crystal, symmetry, theory, result
Na2LiTlI4, Cmmm, r2SCAN+D3(BJ), volume of the conventional unit cell 536.2 Å³; number of atoms in the cell 16; volume per atom 33.51 Å³
Cs3K(SO4)Te, Pmc21, DFT-HSE06, volume of the conventional unit cell (20 atoms) 577.6 Å³
Ca4Ag16BiSb3, P-43m, OFR2, volume of the conventional unit cell (24 atoms) 491.9 Å³; volume per atom 20.50 Å³
AgZn6Al2, C2/m, DFT-r2SCAN, volume of the conventional unit cell 289.6 Å³; number of formula units Z 2
TlCdInI2Br4, C2, DFT-r2SCAN, volume of the conventional unit cell (Z = 2) 671.0 Å³; volume per atom 37.28 Å³
TiNbGa2, Pmmm, SevenNet-l3i5 (machine-learned potential), volume of the conventional unit cell (Z = 1) 64.44 Å³
LaVOTe2, C2/m, DFT-r2SCAN, volume of the conventional unit cell (Z = 4) 461.4 Å³
Ni3Ga4Ge3, Im-3m, DFT-r2SCAN, volume of the conventional unit cell (40 atoms) 596.8 Å³
bismuth diselenide, C2/m, r2SCAN+rVV10, volume of the conventional unit cell (12 atoms) 343.3 Å³
Ti2AuNiAl2, P-6m2, DFT-r2SCAN, volume of the conventional unit cell 90.51 Å³; number of formula units Z 1
ilmenite-type TiSnO3, -, optB86b-vdW, volume of the conventional unit cell (hexagonal axes) 463.2 Å³; number of formula units Z 6
LiSrSb, Pnma, DFT-r2SCAN, volume of the conventional unit cell 330.4 Å³; number of formula units Z 4